Computed values

r2SCAN meta-GGA predicts that monoclinic Cu2MgSiSeS3 (Cm, monoclinic) has a clamped-ion dielectric permittivity ε(∞) of 6.32, a vibrational part of the static dielectric constant of 2.18, a refraction index of 2.51, a birefringence magnitude of 0.110, a reflectance R (hν < Eg) of 0.186 and an electronic polarisability of 23.6 Å³ per formula unit. r2SCAN meta-GGA predicts that orthorhombic Ho(SeO3)Cl (Pnma, orthorhombic) has a clamped-ion dielectric permittivity ε(∞) of 3.20, a vibrational part of the static dielectric constant of 5.10, a refraction index of 1.79, a birefringence magnitude of 0.098, a reflectance R (hν < Eg) of 0.080 and an electronic polarisability of 11.1 Å³ per formula unit. r2SCAN meta-GGA predicts that rhombohedral NaTaO3 (sodium tantalate) (R3c, rhombohedral) has a clamped-ion dielectric permittivity ε(∞) of 4.61, a lowest Γ-point optical vibrational wavenumber of 76 cm⁻¹, a highest Γ-point phonon frequency including LO–TO splitting of 954 cm⁻¹ and an average polar-mode frequency ⟨ω⟩ of 105 cm⁻¹. HSE06 hybrid DFT gives trigonal LaScTeO6 (P-31c, trigonal) a clamped-ion dielectric permittivity ε(∞) of 3.54, a refraction index of 1.88, a birefringence magnitude of 0.089, a reflectance R (hν < Eg) of 0.094 and an electronic polarisability of 13.9 Å³ per formula unit. r²SCAN+U and HSE06 gives orthorhombic SmCrO3 (samarium chromite) (Pnma, orthorhombic) a clamped-ion dielectric permittivity ε(∞) of 4.74, a vibrational part of the static dielectric constant of 11.5, a refraction index of 2.18, a birefringence magnitude of 0.024, a reflectance R (hν < Eg) of 0.137 and an electronic polarisability of 7.50 Å³ per formula unit. r2SCAN meta-GGA predicts that triclinic GaAl3O6 (P-1, triclinic) has a clamped-ion dielectric permittivity ε(∞) of 3.15, a vibrational part of the static dielectric constant of 5.75, a refraction index of 1.78, a birefringence magnitude of 0.020, a reflectance R (hν < Eg) of 0.078 and an electronic polarisability of 9.57 Å³ per formula unit. HSE06 hybrid DFT gives monoclinic BaZrGeO5 (C2/c, monoclinic) a clamped-ion dielectric permittivity ε(∞) of 3.51, a refraction index of 1.87, a birefringence magnitude of 0.070, a reflectance R (hν < Eg) of 0.093 and an electronic polarisability of 13.1 Å³ per formula unit. r²SCAN and r²SCAN+rVV10 predicts that alpha-hafnium molybdate (remark: has imaginary modes) has a clamped-ion dielectric permittivity ε(∞) of 3.81, a vibrational part of the static dielectric constant of 7.48, a refraction index of 1.95, a birefringence magnitude of 0.122, a reflectance R (hν < Eg) of 0.104 and an electronic polarisability of 19.3 Å³ per formula unit.